First-principles data

With r²SCAN, we obtain for the (010) facet of La2RhCuZn4 [Amm2] (La2RhCuZn4 termination above La2RhCuZn4) a vacuum work function of 3.3 eV.